With r²SCAN+rVV10, we obtain for amorphous silicon-tellurium (10 at.% Si and 90 at.% Te) (remark: a learned potential made the glass; this method failed its lab check; its conductivities tend to be low) a κ<sub>AF</sub>(300 K) of 0.125 W m⁻¹ K⁻¹ and a thermal diffusivity a (T = 300 K) of 0.115 mm²/s.
Calculations on rutile niobium dioxide with r2SCAN yield an E-modulus of 268 GPa.
Calculations on SrBi<sub>2</sub>ZrO<sub>6</sub> in R3 with r²SCAN+D3(BJ)-ATM yield an enthalpy of formation of -2.38 eV/atom.
Calculations on PbHgSe<sub>2</sub> in P3m1 with r2SCAN yield an enthalpy of formation of -0.42 eV/atom.